{"formula": "interface of Si on Si0.75Ge0.25(001)", "xc": "r2SCAN", "remark": "the alloy is an ordered stand-in", "valence band offset (Si less Si0.75Ge0.25) [eV]": -0.06, "conduction band offset (Si less Si0.75Ge0.25) [eV]": -0.06}